{"formula": "Ba3SnI2", "sg": "C2/m", "xc": "r2SCAN+rVV10", "5p orbital population per Ba atom (occupied states)": 6.0, "band center ε_5p − E_VBM of occupied Ba states [eV]": -14.24, "5s orbital population per Sn atom (occupied states)": 1.7, "band center ε_5s − E_VBM of occupied Sn states [eV]": -5.96, "5p orbital population per Sn atom (occupied states)": 4.5, "band center ε_5p − E_VBM of occupied Sn states [eV]": -0.50}
{"formula": "orthorhombic CoLa₂Se", "sg": "#63", "xc": "r2SCAN+rVV10", "density of electronic states at εF [per eV per atom]": 0.38}
{"formula": "K4Zr5O12", "sg": "P-3m1", "xc": "HSE06 hybrid DFT", "computed minimum vertical gap between the valence and conduction bands [eV]": 4.64}
{"formula": "monoclinic C₁₆H₁₆ClNO₄", "sg": "#9", "xc": "r2SCAN+rVV10", "energy separation between the two highest valence bands [eV]": 0.00}
{"formula": "Na4SrP2", "sg": "R-3m", "xc": "r2SCAN meta-GGA", "minimum optical phonon frequency ω_min at the Γ point (imaginary modes negative) [1/cm]": 83.35}
{"formula": "huanghoite-(Ce) (BaCeC₂O₆F)", "xc": "HSE06 hybrid DFT", "magnitude of the largest Ce magnetic moment within atomic spheres [μ_B]": 0.94}
{"formula": "triclinic selenium disulphide", "sg": "#1", "xc": "r2SCAN+rVV10", "C11 [GPa]": 25.0, "C12 [GPa]": 3.5, "C13 [GPa]": 3.1, "C22 [GPa]": 23.0, "C23 [GPa]": 4.6, "C33 [GPa]": 27.3}
{"formula": "trigonal AlIn₂KCl₆", "sg": "#164", "xc": "r2SCAN+rVV10", "electron effective mass mn* (density of states) [mₑ]": 3.1, "effective density of states in the conduction band at room temperature [per cm³]": 1.3e+20, "energy separation between the two lowest conduction bands [eV]": 0.39, "hole mass [mₑ]": 1.6, "density-of-states mass md* for holes [mₑ]": 8.8, "Nv at room temperature [per cm³]": 6.5e+20}
{"formula": "tetragonal AuPd₅Ge", "sg": "#123", "xc": "r2SCAN meta-GGA", "cell volume per atom [Å³ per atom]": 15.9}
{"formula": "PuCu2", "sg": "Imma", "xc": "r2SCAN meta-GGA", "shear modulus G [GPa]": 29.3, "tensile modulus [GPa]": 78.7, "Poisson coefficient": 0.34, "density ρ [g/cc]": 11.6, "bulk modulus B [GPa]": 80.7, "universal elastic anisotropy (AU)": 0.32}
{"formula": "Fe4O5", "sg": "Cmcm", "xc": "r2SCAN+U", "formation energy [eV per atom]": -1.54}
{"formula": "V5Ru6In", "sg": "Immm", "xc": "r2SCAN meta-GGA", "5p orbital population per In atom (occupied states)": 2.4, "indium 5p band centre (filled states only, Fermi level at zero) [eV]": -3.93}
{"formula": "Cd2GeSiP4", "sg": "I-4", "xc": "r2SCAN meta-GGA", "hole eff. mass (ab plane) [mₑ]": 0.56, "hole effective mass along [001] [mₑ]": 0.31}
{"formula": "amorphous Nb2O5", "case": "O vacancy, mean over sites", "xc": "HSE06 hybrid DFT", "remark": "this method failed its lab check; a learned potential made the glass", "E(+2/+1) - E_VBM [eV]": 3.83, "E_CBM - E(+2/+1) [eV]": 0.48}
{"formula": "triclinic PtPd₂Ni₃", "sg": "#2", "xc": "r2SCAN meta-GGA", "μ_Pt [μ_B]": 0.36}
{"formula": "monoclinic Tc₂CaGe₂", "sg": "#12", "case": "ISPIN = 1", "xc": "r2SCAN meta-GGA", "cell volume per atom [Å³ per atom]": 18.3}
{"formula": "MgCu₂ (100) on a SrF₂ (111) substrate", "xc": "r2SCAN+rVV10", "remark": "this method failed a lab check: work of separation", "W_sep [J/m^2]": 0.669}
{"formula": "cubic BeHg₃Te₄", "sg": "#215", "case": "(100) face", "xc": "r2SCAN+rVV10", "surface ionization energy [eV]": 5.23}
{"formula": "orthorhombic GaBiSr₂O₅", "sg": "#36", "xc": "r2SCAN shifted to the HSE06 gap", "long-wavelength refractive index": 2.07, "high-frequency dielectric constant ε∞": 4.28, "refractive index at a wavelength of 589 nm": 2.14, "double refraction at long wavelengths": 0.075, "double refraction for 589 nm light": 0.075, "Abbe no.": 18}
{"formula": "rhombohedral Ti₄C₃N", "sg": "#166", "case": "(011̄2) face, a half-occupied layer of CN termination above 2 Ti", "xc": "r2SCAN meta-GGA", "work function [eV]": 4.40}
{"formula": "orthorhombic Zn₃TeS₂", "sg": "#24", "case": "(001) biaxial strain, ε∥ = +3%, ε⊥ = 0", "xc": "HISS", "computed min. direct gap [eV]": 2.202}
{"formula": "monoclinic trirhenium nonaiodide", "sg": "#11", "xc": "HSE06 hybrid DFT", "computed energy gap [eV]": 1.34}
{"formula": "Ag5AuF8", "sg": "I-4", "xc": "r2SCAN meta-GGA", "vibrational Helmholtz free energy at 50 K [meV atom⁻¹]": 31, "vibrational Helmholtz free energy at 100 K [meV atom⁻¹]": 25, "vibrational Helmholtz free energy at 298 K [meV atom⁻¹]": -33, "vibrational Helmholtz free energy at 600 K [meV atom⁻¹]": -180, "vibrational Helmholtz free energy at 1000 K [meV atom⁻¹]": -433}
{"formula": "orthorhombic TiCu₃F₈", "sg": "#21", "xc": "r2SCAN+U", "normalized volume derivative of the magnetic moment, (V/M)(dM/dV)": -1.06, "bulk modulus B [GPa]": 40.7}